DFT-PBEsol run on Hf3Nb3Pt2 (Pmm2), -4.5% uniaxial strain along [010], other dimensions held finished: D(E) averaged from about 0.2 eV below to about 0.2 eV above EF = 0.623 states/eV per atom, total energy per atom referenced to zero strain = 44.02 meV per atom, uniaxial stress (tension positive) = -18.71 GPa
mTASK run on HfMo2Se5Te (Cm, monoclinic) finished: D(E) averaged from about 0.2 eV below to about 0.2 eV above EF = 0.129 states/eV per atom
HISS run on NiCo2GeSi2 (P4mm, tetragonal) finished: D(E) averaged from about 0.2 eV below to about 0.2 eV above EF = 0.162 states/eV per atom, spin polarization around the Fermi energy = 40.83 %, maximum spin magnetic moment on a single atom = 1.157 μB
HISS run on La4Pd2Ag5 (P2/m), (100) surface, 14.8 Å film finished: D(E) averaged from about 0.2 eV below to about 0.2 eV above EF = 0.638 states/eV per atom